First-principles data

We ran r2SCAN meta-GGA on MoMn2Ni9 (P4/mmm) (remark: metallic, and in good metals electrons carry most of the heat) and found that its bulk-to-shear modulus ratio is 1.98, its longitudinal speed of sound is 6.20 km/s, its v_t is 3.40 km/s, its average sound velocity is 3.79 km/s, its Debye temperature θ_D is 503 K and its amorphous limit of the lattice thermal conductivity is 1.4 W/m-K.
When La4CoInBi (Cmcm) is calculated with r2SCAN meta-GGA, the plasma frequency ω_p is 2.42 eV, the Fermi velocity v_F (rms) is 3.38 ×10⁵ m/s, the ρ·λ is 30.0 ×10⁻¹⁶ Ω m², the min. plasma freq. is 1.98 eV, the ω_p,max is 2.75 eV and the ρ_0λ along the best axis is 24.8 ×10⁻¹⁶ Ω m².
We ran r2SCAN meta-GGA on SrCu3P2 (C2/m) and found that its real relative permittivity (n² − k²) at 633 nm is 9.2 and its absorptive part ε_2 of the complex permittivity for 633 nm light is 12.
When a TiW (100) (Fd-3m) [bcc (100)]/Sr4As2O (001) (I4/mmm) stack is calculated with r2SCAN+rVV10, the smallest cross-interface atomic separation is 2.74 angstrom and the dipole potential step across the interface is 2.15 eV.
When holes in AgNb(PO4)2 (C2/m) is calculated with r2SCAN + SOC (remark: The holes are so heavy that they may hop rather than move in bands, which the calculation assumes), the Seebeck coefficient at 600 K and a carrier concentration of 1e+18 cm⁻³ is 808 μV K⁻¹, the Seebeck coefficient at 600 K and a carrier concentration of 1e+19 cm⁻³ is 609 μV K⁻¹, the Seebeck coefficient at 600 K and a carrier concentration of 1e+20 cm⁻³ is 411 μV K⁻¹ and the Seebeck coefficient at 600 K and a carrier concentration of 1e+21 cm⁻³ is 208 μV K⁻¹.
We ran r2SCAN meta-GGA on Y2MnO4(AsO4) (I-4m2) and found that its ΔE_f is -2.6 eV/atom.
When CuSn4 (Ccce) (under uniaxial strain of +2% in the [010] direction) is calculated with DFT-LDA, the density of states within about 0.2 eV of the Fermi energy is 0.444 states/eV per atom.
When HgPdTeO6 (P-31c) is calculated with r2SCAN meta-GGA, the Bader partial charge averaged over Hg sites is 1.28 e, the Bader partial charge averaged over Pd sites is 1.53 e, the Bader partial charge averaged over Te sites is 3.35 e and the Bader partial charge averaged over O sites is -1.03 e.
We ran r2SCAN meta-GGA on CaPtGaSn (Amm2) and found that its single-crystal elastic constant C44 is 36.7 GPa, its single-crystal elastic constant C55 is 42.5 GPa and its single-crystal elastic constant C66 is 70.7 GPa.
We ran r2SCAN meta-GGA on Sc2Rh2Zn15 (R-3m) and found that its occupation n_3d per Sc atom is 2.1, its Sc 3d-band center vs. E_F (occupied states) is -1.85 eV, its occupation n_4d per Rh atom is 8.7, its Rh 4d-band center vs. E_F (occupied states) is -2.41 eV, its occupation n_3d per Zn atom is 10 and its Zn 3d-band center vs. E_F (occupied states) is -7.80 eV.
We ran r2SCAN-L on C4H12Br2CuN20 (P4nc) (in the C4H12Cl2CuN20 lattice) and found that its net spin moment is 0.0 Bohr magnetons per atom.
We ran r2SCAN meta-GGA on Al on Hf's site next to Zr on Hf's site in monoclinic HfO2 (P21/c) and found that its ε(0/−1) − E_v is 0.17 eV.
We ran r2SCAN meta-GGA on ReB (I41/amd) and found that its volumetric mass density is 16.24 g/cm^3, its mean NN distance is 2.018 angstrom, its a-axis length is 2.954 angstrom, its c-axis length is 18.47 angstrom and its average bond length from Re to its 7 closest atoms is 2.341 angstrom.
We ran r2SCAN+rVV10 on BaSrCa2Se4 (P2/m) and found that its bulk-to-shear modulus ratio is 1.58, its longitudinal speed of sound is 4.50 km/s, its v_t is 2.63 km/s, its average sound velocity is 2.92 km/s, its Debye temperature θ_D is 282 K and its amorphous limit of the lattice thermal conductivity is 0.57 W/m-K.
When Tb4TeS3 (P63/mmc) is calculated with r2SCAN+rVV10 (remark: 4f moments left out), the net spin moment is 0.0 Bohr magnetons per atom.
We ran r2SCAN meta-GGA on the (010) surface of B5P2AsSb2 (Imm2) (3.4 Å film) and found that its theoretical band-gap energy is 1.3 eV.
When Sr4AgSn8 (Pmm2) is calculated with r2SCAN meta-GGA, the nearest-neighbour bond length d(Ag–Sn) is 2.73 angstrom, the nearest-neighbour spacing d(Sn–Sn) is 2.81 angstrom, the nearest-neighbour bond length d(Sr–Ag) is 3.39 angstrom and the nearest-neighbour bond length d(Sr–Sn) is 3.43 angstrom.
We ran r2SCAN meta-GGA on NaCuS2 (Pnnm) and found that its electric field gradient V_zz at Na is 0.71 ×10²¹ V/m², its EFG asymmetry (Na) is 0.75, its absolute value of the nuclear quadrupole coupling constant of sodium is 1.79 MHz, its highest-frequency Na NQR line is 0.975 MHz, its electric field gradient V_zz at Cu is -4.74 ×10²¹ V/m² and its EFG asymmetry (Cu) is 0.29.
We ran r2SCAN+rVV10 with HSE06 band edges on BaCaTe4 (P4/nbm) and found that its p-type Fermi-level pinning energy relative to the valence band maximum is -1.09 eV and its n-type Fermi-level limit below the conduction band edge is 0.44 eV.
When ThNI (P4/nmm) (at a temperature of 300 K) is calculated with r2SCAN+rVV10, the κ_ph is 8.8 W/m-K, the isotopically pure lattice thermal conductivity is 8.8 W/m-K, the lattice contribution to the thermal conductivity with 100 nm grains is 6.1 W/m-K, the phonon thermal diffusivity D_ph is 6.3 mm²/s, the C_V is 1.39 MJ/(m³ K) and the heat-capacity-weighted phonon–phonon linewidth in per cent of frequency is 0.80.
We ran r2SCAN meta-GGA on Zr2NbSn (P4/mmm) and found that its occupation n_4d per Zr atom is 3.1, its Zr 4d-band center vs. E_F (occupied states) is -1.51 eV, its occupation n_4d per Nb atom is 4.3, its Nb 4d-band center vs. E_F (occupied states) is -1.17 eV, its occupation n_5s per Sn atom is 1.3 and its Sn 5s-band center vs. E_F (occupied states) is -7.93 eV.
When MgTi2O4 (Cmcm) ((001)-plane biaxial strain: +3%) is calculated with PBEsol+DMFT, the theoretical band-gap energy is 0.0 eV.
When CdSe/InAs grown on GaSb(110) is calculated with HSE06 + SOC (remark: this method failed a lab check: barrier for electrons), the conduction band offset of the second layer with respect to the first layer is -0.311 eV.
When mitrofanovite Pt3Te4 is calculated with rVV10, the ΔE_f is -0.2 eV/atom.